First-principles data

formula; symmetry; system; theory; remark; result; experimental value
wurtz-stannite Li2CdSnS4; -; -; DFT-r2SCAN; -; "calculated least direct gap 2.47 eV; calculated band gap with spin-orbit coupling 2.45 eV"; optical gap = 3.26 eV (diffuse-reflectance spectroscopy), band gap = 3.26 eV (orthorhombic)
triclinic C8H8Cl2O4S; P-1, No. 2; -; r2SCAN+rVV10; -; calculated least direct gap 3.29 eV; -
monoclinic Y5BiP6; C2/m, No. 12; -; DFT-HSE06; -; "calculated least direct gap 1.20 eV; calculated band gap with spin-orbit coupling 0.23 eV; calculated least direct gap with spin-orbit coupling 1.19 eV"; -
monoclinic Cs2Er2NpSe6; C2/m, No. 12; -; DFT-HSE06; 4f levels left out; calculated least direct gap 2.55 eV; -
K4Be3O5; C2/c; -; DFT-HSE06; -; "calculated least direct gap 4.92 eV; calculated band gap with spin-orbit coupling 4.86 eV"; -
trigonal CsNaNpCl6; P-31c, No. 163; -; DFT-HSE06; -; calculated least direct gap 3.76 eV; -
tetragonal Ce4PuS10; I4/m, No. 87; -; DFT-HSE06; -; calculated least direct gap 1.55 eV; -
rhombohedral Bi2ZnPdO6; R3, No. 146; -; DFT-HSE06; -; "calculated least direct gap 1.90 eV; calculated band gap with spin-orbit coupling 1.75 eV; calculated least direct gap with spin-orbit coupling 1.85 eV"; -
triclinic Mn4O7; P-1, No. 2; -; DFT-HSE06; -; calculated least direct gap 1.20 eV; -
monoclinic AgFe(SO4)2; C2/m, No. 12; -; DFT-HSE06; -; calculated least direct gap 2.59 eV; -
Ba5Yb8Zn4O21; I4/m; -; DFT-HSE06; -; calculated least direct gap 4.25 eV; -
NaScP2S6; Fdd2; -; DFT-r2SCAN; -; calculated least direct gap 3.03 eV; -
La2CrO5; Pnma; -; r2SCAN+U; -; calculated least direct gap 1.68 eV; -
tetragonal RbAuCl3; I4/mmm, No. 139; -; HSEsol; -; "calculated least direct gap 1.37 eV; calculated band gap with spin-orbit coupling 1.30 eV; density 4.47 g/cm³; energy above competing phases 16 meV/atom"; -
cubic ZnCr2O4; Fd-3m, No. 227; after r2SCAN+U structural relaxation; G0W0@HSE06; -; calculated least direct gap 5.24 eV; -
orthorhombic Na2LiTlBr4; Cmcm, No. 63; -; DFT-HSE06; -; "calculated least direct gap 5.02 eV; calculated band gap with spin-orbit coupling 4.55 eV; calculated least direct gap with spin-orbit coupling 4.67 eV"; -
AcBiO4; I41/a; -; DFT-HSE06; -; "calculated least direct gap 2.67 eV; calculated band gap with spin-orbit coupling 2.64 eV; calculated least direct gap with spin-orbit coupling 2.64 eV"; -
rhombohedral ordered Na0.375Li0.625Cl; R-3m, No. 166; -; DFT-HSE06; -; "calculated least direct gap 7.14 eV; calculated band gap with spin-orbit coupling 7.10 eV"; -
monoclinic Cs2Mg3F8; C2/m, No. 12; -; DFT-r2SCAN; -; calculated least direct gap 6.91 eV; -
rhombohedral Sr3Mn2O8; R-3m, No. 166; -; DFT-HSE06; -; calculated least direct gap 3.63 eV; -
triclinic KAg2PtF8; P-1, No. 2; -; DFT-r2SCAN; -; "calculated least direct gap 0.57 eV; calculated band gap with spin-orbit coupling 0.55 eV"; -
trigonal Mn2RhO6; P-31m, No. 162; -; DFT-HSE06; -; calculated least direct gap 1.41 eV; -
orthorhombic Zn3Sn2O7; Cmc21, No. 36; -; GW (G0W0@r2SCAN); -; "calculated least direct gap 3.35 eV; quasiparticle weight at valence top 0.77; quasiparticle weight at conduction bottom 0.83; calculated band gap with spin-orbit coupling 3.35 eV; calculated least direct gap with spin-orbit coupling 3.35 eV"; -
orthorhombic VSb3S6; Pmn21, No. 31; -; r2SCAN+rVV10; -; calculated least direct gap 0.36 eV; -